At the PET-OMat-S (machine-learned potential) level, aluminum replacing tin in orthorhombic PbSnTe2 (space group Amm2) (1 out of 6) (remark: doubtful: it includes the strain energy of another functional's geometry) shows an energy of substitution of 0.31 eV.
At the DFT (PBEsol) level, Sr substituting for La in Ca2Mg3La (space group P4/mmm) (1 in 4) shows an energy of substitution of 0.16 eV.